PBE, with faces that a learned potential relaxed and DFT didn't gives BaScSb (I4/mmm) (face: (0 0 1)) a formation energy of a 5 nm nanoparticle from MLIP-relaxed slabs (no DFT relaxation) of -0.643 eV per atom.

r2SCAN, with faces that a learned potential relaxed and DFT didn't predicts that Ca2H3Br (P-3m1) (face: (0 0 1)) has a formation energy of a 5 nm nanoparticle from MLIP-relaxed slabs (no DFT relaxation) of -1.026 eV per atom.

r2SCAN, with faces that a learned potential relaxed and DFT didn't predicts that tetragonal BaCu2S2 has a formation energy of a 5 nm nanoparticle from MLIP-relaxed slabs (no DFT relaxation) of -1.012 eV per atom.

r2SCAN, with faces that a learned potential relaxed and DFT didn't predicts that δ-AuSn (P6_3/mmc) has a formation energy of a 5 nm nanoparticle from MLIP-relaxed slabs (no DFT relaxation) of 0.040 eV per atom.

r2SCAN, with faces that a learned potential relaxed and DFT didn't gives Sm2SeF4 (R-3m) a formation energy of a 5 nm nanoparticle from MLIP-relaxed slabs (no DFT relaxation) of -3.859 eV per atom.

r2SCAN, with faces that a learned potential relaxed and DFT didn't gives Ba2Pt2BBr2 (I4/mmm) a formation energy of a 5 nm nanoparticle from MLIP-relaxed slabs (no DFT relaxation) of -1.343 eV per atom.